Calculated properties

## CaSi$_{2}$Te$_{6}$Y in P2$_{1}$, No. 4, (110) facet
r2SCAN+rVV10 results
surface energy: 0.38 J/m2

## BiHfSbO6 in P-31c, (10-10) surface, ending in Sb (out of HfSb) over half a plane of O, half a plane of O, Hf (out of HfSb) and Bi2O4
r²SCAN results
surface energy: 1.27 J/m2

## BaSnSr in Pnma, No. 62, (011) facet
r²SCAN results
surface energy: 0.56 J/m2

## Hf3Mn2Ga6 in Pmmn, (011) surface
r²SCAN results
surface energy: 1.53 J/m2

## C15b Ni$_{5}$Zr, (100) facet
r²SCAN results
surface energy: 2.37 J/m2

## copper disulphide (CuS$_{2}$) in Pa$\bar{3}$, No. 205, (210) facet
r²SCAN results
surface energy: 0.43 J/m2

## In$_{5}$NiPd$_{6}$ in Immm, No. 71, (001) facet, 6.5 Å film
HSE results
remark: doubtful: it includes the strain energy of another functional's geometry
surface energy: 0.85 J/m2

## Sc4SiS2 in Cmcm, (131) surface
r²SCAN results
surface energy: 1.09 J/m2

## orthorhombic CoGeMn, (101) facet
r²SCAN results
surface energy: 1.44 J/m2

## AgCd in Pm$\bar{3}$m, No. 221, (110) facet, 7.0 Å film
r²SCAN results
surface energy: 0.78 J/m2

## Bi3AsTe3 in P21/m, (201) surface
r2SCAN+rVV10 results
surface energy: 0.30 J/m2

## BaCoS$_{2}$ in P$\bar{1}$, No. 2, (001) facet, terminated by BaCoS$_{2}$ over BaCoS$_{2}$, pattern: 2 of 2 that end so
r²SCAN results
surface energy: 0.55 J/m2